Calculated properties

With r2SCAN+SOC, we obtain for a neutral Ti vacancy in Ta2 Ti1 W5 in I4/mmm, #139 (32-atom simulation cell) an electronic DOS in a window of about ±0.4 eV centered on the Fermi energy of 0.745 states/eV per atom.
With r²SCAN, we obtain for CaSeO3 in P21/c a highest infrared-active longitudinal optical mode frequency of 859 cm-1.